- Ag₃ScMgCa (space group I4/mmm): DFT (PBEsol) unit cell volume (Z = 4) 491.1 Å³
- CuCa₂S₃ (space group C2/m): r2SCAN meta-GGA unit cell volume 251.9 Å³, number of formula units Z 2
- LuTi5Pt5AuGe6 (space group Pmm2): r2SCAN meta-GGA unit cell volume (18 atoms) 327.6 Å³, volume per atom 18.20 Å³
- D022 niobium trialuminide (space group I4/mmm): DFT (PBEsol) unit cell volume 125.0 Å³, number of formula units Z 2, volume per atom 15.62 Å³